DFT results

formula, symmetry, functional, remark, result
triclinic Ta3S5 (tantalum sulfide), "P1, triclinic", r2SCAN with spin–orbit coupling, "The undoped crystal's own electrons and holes change the coefficient by 10 μV/K or more up to 10²⁰ per cm³ at 300 K, up to 10²⁰ at 600 K and up to 10²⁰ at 900 K, and the second set's often at heavier doping and lower temperature too. Those values hang on the overlap, and on giving electrons and holes the same relaxation time. r2SCAN can close a real gap. HSE06 gives these bands no gap", undoped conductivity over relaxation time (300 K) 4.9 ×10¹⁸ per Ω m s; undoped conductivity over relaxation time (600 K) 8.1 ×10¹⁸ per Ω m s; undoped conductivity over relaxation time (900 K) 12 ×10¹⁸ per Ω m s
trigonal SSeW, "P-3m1, trigonal", r2SCAN with spin–orbit coupling, "The undoped crystal's own electrons and holes change the coefficient by 10 μV/K or more up to 10¹⁸ per cm³ at 600 K and up to 10¹⁹ at 900 K, and the second set's often at heavier doping and lower temperature too. Those values hang on the gap, and on giving electrons and holes the same relaxation time. r2SCAN usually makes a gap too narrow. HSE06 gives these bands a gap of 0.96 eV", "undoped conductivity over relaxation time (a, 600 K) 0.011 ×10¹⁸ per Ω m s; undoped conductivity over relaxation time (a, 900 K) 0.18 ×10¹⁸ per Ω m s"